First-principles data

sodium indium chloride NaInCl4 in No. 12 / r2SCAN+rVV10 / magnetization M: 0.00 μB/atom
Ga2O3 in Pbcn, -1% uniaxial strain along [001] / PBEsol / computed band gap Eg: 2.43 eV; vs experimental value: unstrained Ga2O3 (C2/m): band gap = 4.9 eV (bulk)
HfZrSSe3 in Cm, sheet, 2 layers / HSE06@PBE / computed smallest direct gap: 1.430 eV
potassium praseodymium oxide KPrO2 in No. 166, for T = 600 K / r2SCAN / Λ_median of heat-carrying phonons: 8.6 nm / median group velocity vg of the heat carriers: 3.0 km s⁻¹ / median lifetime of the phonons responsible for heat conduction: 2.8 ps
lanthanum lutetium gallium oxide LaLuGa2O6 in No. 155 / r2SCAN / V/N: 11.3 A^3/atom
barium vanadium nitride BaVN3 in No. 63, (100) facet, 6.4 Å thin film / MS0 / magnetization M: 0.14 μB/atom
rubidium neptunium fluoride Rb5Np2F12 in No. 12 / r2SCAN / V/N: 20.3 A^3/atom
glassy Si–Ca–B–Y–O–N (21.3 at.% Si, 11.5 at.% Ca, 6 at.% B, 3.8 at.% Y, 35.1 at.% O and 22.4 at.% N) / r2SCAN+rVV10 (remark: a learned potential made the glass) / average bond length: 2.015 angstrom / formation energy per atom: -2.377 eV atom⁻¹